The S 2p3/2 core level of ottemannite Sn2S3 was studied in HSE06, where its VBM-referenced binding energy (BE) equals 160.70 eV.

The Cs 3d core level of CH4CsN3 (Pnma) (reference: caesium, in space group 229) was studied in r2SCAN, where its VBM-referenced binding energy (BE) equals 724.28 eV, its ΔBE equals -2.32 eV, its initial-state shift equals -3.62 eV and its final-state contribution to the core-level shift equals 1.30 eV.

Within HSE06, the Ge 3d5/2 core level of Ca5Ge3O11 (P-1) is found to have a VBM-referenced binding energy (BE) of 28.25 eV.

The O 1s core level of Ag2GeO3 (P212121) (reference: IrO2, in space group 136) was studied in r2SCAN, where its VBM-referenced binding energy (BE) equals 529.76 eV, its ΔBE equals -0.24 eV, its initial-state shift equals -1.45 eV and its final-state contribution to the core-level shift equals 1.22 eV.

The Ag 3d5/2 core level of wurtz-stannite AgCd2GaS4 was studied in HSE06, where its VBM-referenced binding energy (BE) equals 364.52 eV.

The Si 2p core level of Si(CN2)2 (Pn-3m) (reference: silicon, in space group 227) was studied in r2SCAN, where its VBM-referenced binding energy (BE) equals 101.53 eV, its ΔBE equals 2.74 eV, its initial-state shift equals 0.30 eV and its final-state contribution to the core-level shift equals 2.44 eV.

The Sb 3d core level of Ge3Sb2O9 (P63/m) (reference: antimony, in space group 166) was studied in r2SCAN, where its VBM-referenced binding energy (BE) equals 528.81 eV, its ΔBE equals 0.61 eV, its initial-state shift equals -1.47 eV and its final-state contribution to the core-level shift equals 2.08 eV.

Within r2SCAN, the P 2p core level of Sr2P2S6 (P21/c) (reference: CoP, in space group 62) is found to have a VBM-referenced binding energy (BE) of 130.32 eV, a ΔBE of 0.82 eV, an initial-state shift of -0.38 eV and a final-state contribution to the core-level shift of 1.20 eV.

Within r2SCAN, the O 1s core level of double perovskite Ca2TiSiO6 (reference: IrO2, in space group 136) is found to have a VBM-referenced binding energy (BE) of 528.58 eV, a ΔBE of -1.42 eV, an initial-state shift of -3.13 eV and a final-state contribution to the core-level shift of 1.70 eV.

The Mo 3d core level of ordered W0.75Mo0.25S2 (P-6m2) (reference: molybdenum, in space group 229) was studied in r2SCAN, where its VBM-referenced binding energy (BE) equals 228.79 eV, its ΔBE equals 0.89 eV, its initial-state shift equals 0.65 eV and its final-state contribution to the core-level shift equals 0.24 eV.

The Mg 2p core level of forsterite (Mg2SiO4) (Pnma) (reference: magnesium, in space group 194) was studied in r2SCAN, where its VBM-referenced binding energy (BE) equals 48.04 eV, its ΔBE equals -1.46 eV, its initial-state shift equals -4.08 eV and its final-state contribution to the core-level shift equals 2.62 eV.

Within HSE06, the Mo 3d5/2 core level of 2H-MoTe2 (P63/mmc) is found to have a VBM-referenced binding energy (BE) of 226.69 eV.

The Ge 3d5/2 core level of alpha-Mg2GeO4 was studied in HSE06, where its VBM-referenced binding energy (BE) equals 28.20 eV.

Within HSE06, the O 1s core level of In7GeIrO8 (F-43m) is found to have a VBM-referenced binding energy (BE) of 528.36 eV.

Within r2SCAN, the O 1s core level of Ca3V2O8 (C2/m) (reference: IrO2, in space group 136) is found to have a VBM-referenced binding energy (BE) of 527.83 eV, a ΔBE of -2.17 eV, an initial-state shift of -3.61 eV and a final-state contribution to the core-level shift of 1.45 eV.

The O 1s core level of orthorhombic BiNbO4 was studied in HSE06, where its VBM-referenced binding energy (BE) equals 526.59 eV.

The S 2p core level of Ir2S3 (Pbcn) (reference: 2H-TaS2, in space group 194) was studied in r2SCAN, where its VBM-referenced binding energy (BE) equals 162.49 eV, its ΔBE equals 1.68 eV, its initial-state shift equals 1.61 eV and its final-state contribution to the core-level shift equals 0.07 eV.